{"compound": "Pd6AgGa", "space_group": "P4/mmm", "method": "DFT-r2SCAN", "Pd–Ga nearest-neighbor distance [Å]": 2.69, "shortest Pd–Pd bond length [Å]": 2.69, "Pd–Ag nearest-neighbor distance [Å]": 2.80}
{"compound": "cubic scandium monoselenide (100)/cubic gallium nitride (110) junction", "method": "r2SCAN+rVV10", "remark": "this method failed a lab check: work of separation", "work of separation W_sep [J/m2]": 1.56}
{"compound": "single-layer MoSSe (S side down) in contact with platinum(110)", "method": "r2SCAN+rVV10 with HSE06 band edges", "remark": "this method failed a lab check: a barrier's change between two contacts, against spectra", "n-type Schottky barrier height [eV]": 0.755, "p-type Schottky barrier height [eV]": 1.192}
{"compound": "palmierite-type Ba3Nb2O8", "system": "(10-10) in-plane biaxial strain of -3%, no out-of-plane cell relaxation", "method": "DFT-PBEsol", "lowest zone-center optical phonon frequency (negative if imaginary) [cm-1]": -65.70, "one-third of the trace of the high-frequency dielectric tensor": 4.030, "directionally averaged long-wavelength refractive index": 2.007}